Simulation summary

## Co<sub>3</sub>Ru (space group P6<sub>3</sub>/mmc)
DFT-r2SCAN results
ε″ (interband, 3 eV): 21
ε″ (interband, 5 eV): 6.3

## Sr2Pt4ZnAl3 (space group P-4m2)
DFT-r2SCAN results
ε″ (interband, 3 eV): 6.5
ε″ (interband, 5 eV): 4.2

## Mg2PtZn (space group Pmmn)
DFT-r2SCAN results
ε″ (interband, 3 eV): 5.5
ε″ (interband, 5 eV): 4.3

## Gd<sub>2</sub>FeCoSi<sub>2</sub> (space group P-4m2)
DFT-r2SCAN results
ε″ (interband, 0.5 eV): 39
ε″ (interband, 0.75 eV): 29
ε″ (interband, 1 eV): 25
ε″ (interband, 1.25 eV): 24
ε″ (interband, 1.5 eV): 17
ε″ (interband, 2 eV): 13

## Hf<sub>6</sub>NiP<sub>2</sub> (space group P-62m)
DFT-r2SCAN results
ε″ (interband, 3 eV): 16
ε″ (interband, 5 eV): 11

## SmRhZn (space group Pnma)
DFT-r2SCAN results
ε″ (interband, 0.5 eV): 69
ε″ (interband, 0.75 eV): 46
ε″ (interband, 1 eV): 35
ε″ (interband, 1.25 eV): 27
ε″ (interband, 1.5 eV): 24
ε″ (interband, 2 eV): 23

## Rh4AuIn5 (space group P4/mmm)
DFT-r2SCAN results
ε″ (interband, 3 eV): 10
ε″ (interband, 5 eV): 9.9

## SrIrGa (space group P-6m2)
DFT-r2SCAN results
ε″ (interband, 0.5 eV): 66
ε″ (interband, 0.75 eV): 29
ε″ (interband, 1 eV): 10
ε″ (interband, 1.25 eV): 6.4
ε″ (interband, 1.5 eV): 9.1
ε″ (interband, 2 eV): 23

## Ni<sub>2</sub>AsSe<sub>2</sub> (space group P6<sub>3</sub>/mmc)
r²SCAN+rVV10 results
ε″ (interband, 0.5 eV): 44
ε″ (interband, 0.75 eV): 37
ε″ (interband, 1 eV): 49
ε″ (interband, 1.25 eV): 28
ε″ (interband, 1.5 eV): 24
ε″ (interband, 2 eV): 26

## La<sub>3</sub>Ir<sub>3</sub>Ga<sub>8</sub> (space group Immm)
DFT-r2SCAN results
ε″ (interband, 3 eV): 18
ε″ (interband, 5 eV): 11

## Au<sub>8</sub>AlSn<sub>2</sub> (space group C2/m)
DFT-r2SCAN results
ε″ (interband, 0.5 eV): 120
ε″ (interband, 0.75 eV): 73
ε″ (interband, 1 eV): 47
ε″ (interband, 1.25 eV): 34
ε″ (interband, 1.5 eV): 25
ε″ (interband, 2 eV): 18

## Y<sub>4</sub>Sb<sub>2</sub>PTe (space group P2/m)
r²SCAN+rVV10 results
ε″ (interband, 0.5 eV): 2.6
ε″ (interband, 0.75 eV): 0.65
ε″ (interband, 1 eV): 1.5
ε″ (interband, 1.25 eV): 4.9
ε″ (interband, 1.5 eV): 6.5
ε″ (interband, 2 eV): 8.4

## As<sub>10</sub>Te<sub>3</sub> (space group R-3m)
r²SCAN+rVV10 results
ε″ (interband, 0.5 eV): 39
ε″ (interband, 0.75 eV): 41
ε″ (interband, 1 eV): 43
ε″ (interband, 1.25 eV): 48
ε″ (interband, 1.5 eV): 39
ε″ (interband, 2 eV): 41

## Y<sub>4</sub>Ag<sub>2</sub>AuGa (space group R-3m)
DFT-r2SCAN results
ε″ (interband, 0.5 eV): 62
ε″ (interband, 0.75 eV): 34
ε″ (interband, 1 eV): 20
ε″ (interband, 1.25 eV): 14
ε″ (interband, 1.5 eV): 12
ε″ (interband, 2 eV): 11

## Mo<sub>2</sub>Si (space group I4/mcm)
DFT-r2SCAN results
ε″ (interband, 3 eV): 19
ε″ (interband, 5 eV): 11

## SmRu<sub>2</sub>Ge<sub>2</sub> (space group I4/mmm)
DFT-r2SCAN results
ε″ (interband, 3 eV): 9.3
ε″ (interband, 5 eV): 8.7

## Mg<sub>3</sub>Au (space group P6<sub>3</sub>cm)
DFT-r2SCAN results
ε″ (interband, 3 eV): 8.9
ε″ (interband, 5 eV): 2.1

## ZrIrPdIn (space group F-43m)
DFT-r2SCAN results
ε″ (interband, 3 eV): 17
ε″ (interband, 5 eV): 12

## WRu3Ga2 (space group P4/mmm)
DFT-r2SCAN results
ε″ (interband, 3 eV): 21
ε″ (interband, 5 eV): 14

## Y<sub>3</sub>Rh<sub>2</sub>Ir (space group P4/mmm)
DFT-r2SCAN results
ε″ (interband, 3 eV): 8.7
ε″ (interband, 5 eV): 11

## VNi<sub>2</sub>Pd (space group I4/mmm)
DFT-r2SCAN results
ε″ (interband, 0.5 eV): 38
ε″ (interband, 0.75 eV): 50
ε″ (interband, 1 eV): 48
ε″ (interband, 1.25 eV): 55
ε″ (interband, 1.5 eV): 45
ε″ (interband, 2 eV): 53

## V<sub>2</sub>Au<sub>3</sub> (space group P4/nmm)
DFT-r2SCAN results
ε″ (interband, 0.5 eV): 35
ε″ (interband, 0.75 eV): 28
ε″ (interband, 1 eV): 29
ε″ (interband, 1.25 eV): 29
ε″ (interband, 1.5 eV): 22
ε″ (interband, 2 eV): 19

## Ca<sub>2</sub>GaSi (space group Amm2)
DFT-r2SCAN results
ε″ (interband, 0.5 eV): 2.1
ε″ (interband, 0.75 eV): 4.4
ε″ (interband, 1 eV): 8.6
ε″ (interband, 1.25 eV): 7.7
ε″ (interband, 1.5 eV): 11
ε″ (interband, 2 eV): 20

## CsTl2Br4 (space group Cmcm)
r²SCAN+rVV10 results
ε″ (interband, 0.5 eV): 1.6
ε″ (interband, 0.75 eV): 4.7
ε″ (interband, 1 eV): 4.5
ε″ (interband, 1.25 eV): 1.9
ε″ (interband, 1.5 eV): 0.73
ε″ (interband, 2 eV): 2.6